| formula | space group | system | method | remark | result |
|---|---|---|---|---|---|
| PdRhGe₂ | Pmn2₁ | - | r2SCAN | - | color coordinate L* 77; CIELAB a* -1; colour coordinate b* 0.00; CIELAB chroma C* 1 |
| CoNb2O6 | Pbcn | - | r²SCAN+U | - | K_0 161 GPa |
| Zn₆AuAg₅ | Cmmm | - | r2SCAN | - | R(450 nm) 57 %; R(550 nm) 62 %; R(633 nm) 81 %; R(650 nm) 86 % |
| film of Sr₂Nb₅O₉(001) on Xe(100) | - | - | r²SCAN+rVV10 | this method failed a lab check: work of separation | work per unit area to separate the interface into two free surfaces 0.32 J/m^2 |
| TaMnSr₄O₈ | Cmmm | - | r²SCAN+U | - | magnetization M 0.00 μB/atom |
| In₅Mg₃Ba₂ | P-4m2 | - | r2SCAN | - | V_zz(Ba) 4.66 ×10²¹ V/m²; Ba-site field-gradient asymmetry parameter 0.61; Ba quadrupolar coupling magnitude 26.6 MHz; maximum barium nuclear quadrupole resonance (NQR) frequency 14.1 MHz |
| Al₂CaO₄-II | - | holes | HSE06 with spin–orbit coupling | The holes are so heavy that they may hop rather than move in bands, which the calculation assumes | maximum PF/τ at room temperature 1.8 ×10¹⁰ W/(m K² s); maximum PF/τ at 600 K 2.6 ×10¹⁰ W/(m K² s); maximum PF/τ at 900 K 3.4 ×10¹⁰ W/(m K² s) |
| SnAg₂TeSe₂ | Cmc2₁ | - | HSE06+D3 | - | heat of formation -0.20 eV/atom |
| K₂₃InC₁₂N₂₄ | P1 | - | B3LYP | - | computed energy gap including spin-orbit interaction 4.25 eV; crystallographic density D_x 2.19 g/cm^3 |
| FeCr2Se4 | C2/m | (110) surface, 6.8 Å film | PBEsol | - | specific surface energy 0.81 J/m^2 |
| Rh₂RuSc₃Si₃ | Amm2 | 99Ru nuclear gamma resonance (NGR) spectrum | r2SCAN | - | isomer shift at Ru nuclei with respect to a metallic Ru absorber -0.25 mm/s; Ru quadrupole interaction eQV_zz 0.63 mm/s; V_zz(Ru) 8.19 ×10²¹ V/m²; Ru-site field-gradient asymmetry parameter 0.14 |
| SrSc2O4 | Pnma | interstitial Sc | r²SCAN with HSE06 band edges | - | photoluminescence linewidth at room temperature for recombination of a valence-band hole with the defect in charge state +2 0.66 eV |